{"compound": "W3P", "space_group": "I-42m", "method": "r2SCAN meta-GGA", "unit cell volume [Å³]": 465.3, "number of formula units Z": 8, "volume per atom [Å³]": 14.54}